DFT results

r2SCAN+rVV10 predicts that tetragonal SnTl2MnPo4 in #121 has a net magnetic moment of 0.00 μB/formula unit.
DFT-r2SCAN gives orthorhombic Mn4CaSrGe4 in #65 (remark: another spin order may be lower) a net magnetic moment of 15.67 μB/formula unit.
r2SCANh predicts that tetragonal double perovskite TaYBa2O6 has a net magnetic moment of 0.00 μB/formula unit.
DFT-r2SCAN gives hexagonal Al3ScC3 in #194 a net magnetic moment of 0.00 μB/formula unit.